First-principles data

## cubic Ni₂MnGa [Fm3̄m]
r2SCAN meta-GGA results
cell volume: 192.0 Å³
number of atoms in the cell: 16

## rhombohedral Y₂IrNi₃ [R3̄m]
r2SCAN meta-GGA results
cell volume (hexagonal axes): 283.6 Å³
number of atoms in the cell: 18

## monoclinic Ba₂SiS₂Se₂ [P2₁/m]
DFT (PBEsol) results
cell volume (Z = 2): 386.7 Å³

## tetragonal Cu₂Co₃Ni₃ [P4̄m2]
SevenNet-l3i5 (machine-learned potential) results
cell volume (8 atoms): 88.99 Å³

## rhombohedral Ta₂PtGa₃ [R3̄m]
r2SCAN+SOC results
cell volume (hexagonal axes, Z = 3): 277.0 Å³
volume per atom: 15.39 Å³

## orthorhombic MgNi₅As₄ [Amm2]
r2SCAN+rVV10 results
cell volume (Z = 2): 279.0 Å³

## cubic InAl₃As₄ [P4̄3m]
BLYP results
cell volume: 208.1 Å³
number of atoms in the cell: 8
volume per atom: 26.01 Å³

## Rb4NaNp3O12 [I4/mmm]
r2SCAN+U results
cell volume: 650.0 Å³
number of atoms in the cell: 40
volume per atom: 16.25 Å³

## tetragonal Ge₃Sn [P4̄m2]
GFN1-xTB (tight binding) results
cell volume (4 atoms): 104.3 Å³

## orthorhombic Rb₄F₃Br [Pmmm]
SOGGA11 results
cell volume: 303.5 Å³
number of atoms in the cell: 8
volume per atom: 37.93 Å³

## orthorhombic LaYTeO₆ [P2₁2₁2₁]
r2SCAN meta-GGA results
cell volume (36 atoms): 514.1 Å³
volume per atom: 14.28 Å³

## orthorhombic Sb₂S₂Se [Pnnm]
PET-OMat-S (machine-learned potential) results
cell volume (10 atoms): 293.2 Å³